zincblende ZnS / rSCAN / cell volume V: 156.1 Å³ / number of formula units Z: 4 / volume per atom: 19.51 Å³